Simulation summary

We ran r²SCAN+rVV10 on P63/m Ti3Se4(10-10) on Fm-3m NaBr(110), fit 2 and found that its d_min (film–substrate) is 2.56 Å and its interfacial dipole energy is 0.989 eV.
We ran r²SCAN+rVV10 on P21/c MoO2(10-1) on Cmcm SnSe(010) and found that its d_min (film–substrate) is 2.87 Å and its interfacial dipole energy is 0.36 eV.
We ran r²SCAN+rVV10 on a film of tetragonal NbRu (101) on rhombohedral KLaO2 (10-14) and found that its d_min (film–substrate) is 1.92 Å and its interfacial dipole energy is 3.40 eV.
When Cmcm VB(010) on P42/mnm GeO2(110) is calculated with r²SCAN+rVV10, the d_min (film–substrate) is 1.99 Å and the interfacial dipole energy is -1.88 eV.
When a film of tetragonal NbP (001) on tetragonal Nb5Te4 (100), fit 2 is calculated with r²SCAN+rVV10, the d_min (film–substrate) is 2.66 Å.
When a film of orthorhombic KCuO2 (010) on cubic Si (111), fit 2 is calculated with r²SCAN+rVV10, the d_min (film–substrate) is 3.34 Å.
We ran r²SCAN+rVV10 on C2/c CaAl4O7(100) on P42/mnm GeO2(101) and found that its d_min (film–substrate) is 1.81 Å.
When a film of cubic MgAg (110) on hexagonal AgCoO2 (10-14) is calculated with r²SCAN+rVV10, the d_min (film–substrate) is 1.92 Å and the interfacial dipole energy is -1.04 eV.
We ran r²SCAN+rVV10 on a film of rhombohedral Bi (01-12) on cubic CdO (100) and found that its d_min (film–substrate) is 2.86 Å and its interfacial dipole energy is -0.0426 eV.
When a film of orthorhombic BiGaO3 (001) on trigonal GeO2 (10-10) is calculated with r²SCAN+rVV10, the d_min (film–substrate) is 1.74 Å.
When a film of cubic CuS2 (100) on cubic PbS (100) is calculated with r²SCAN+rVV10, the d_min (film–substrate) is 2.97 Å and the interfacial dipole energy is 0.81 eV.
When C2/m TaSb2(001) on P63mc ZnO(11-20) is calculated with r²SCAN+rVV10, the d_min (film–substrate) is 1.98 Å and the interfacial dipole energy is -0.851 eV.
We ran r²SCAN+rVV10 on a film of monoclinic MoTe2 (001) on hexagonal CdS (10-10) and found that its d_min (film–substrate) is 3.43 Å and its interfacial dipole energy is -0.49 eV.
When a film of cubic RuAl (110) on orthorhombic In4Te3 (010) is calculated with r²SCAN+rVV10, the d_min (film–substrate) is 2.59 Å and the interfacial dipole energy is 0.384 eV.
When a film of cubic Cu (100) on tetragonal BaHfN2 (001) is calculated with r²SCAN+rVV10, the d_min (film–substrate) is 1.87 Å.
We ran r²SCAN+rVV10 on a film of cubic TiN (100) on rhombohedral KSmS2 (10-14) and found that its d_min (film–substrate) is 2.71 Å and its interfacial dipole energy is 0.104 eV.